DFT results

| Compound | Symmetry | Theory | Result |
|---|---|---|---|
| tetragonal CdZn₄Se₅ | #82 | r2SCAN+rVV10 | cell volume V 469.8 Å³; number of formula units Z 2 |
| Mg2ZnO3 | Immm | DFT-r2SCAN | cell volume V (Z = 2) 113.2 Å³ |
| La3AgAl3Ge2 | P-62m | DFT-r2SCAN | cell volume V (Z = 1) 210.4 Å³; volume per atom 23.37 Å³ |
| monoclinic SrZnIn | #12 | r2SCAN+SOC | cell volume V (Z = 4) 318.2 Å³ |
| C18H12F4MnN2O6 | P-1 | r2SCAN+rVV10 | cell volume V 414.9 Å³; number of formula units Z 1; volume per atom 9.650 Å³ |
| tetragonal RhIr₄ | #87 | DFT-r2SCAN | cell volume V (10 atoms) 141.0 Å³; volume per atom 14.10 Å³ |
| Pb2Zn2SeSTe2 | Pm | DFT-PBEsol | cell volume V 222.6 Å³; number of formula units Z 1 |
| orthorhombic LaSbSe | #62 | r2SCAN+rVV10 | cell volume V (12 atoms) 335.3 Å³; volume per atom 27.94 Å³ |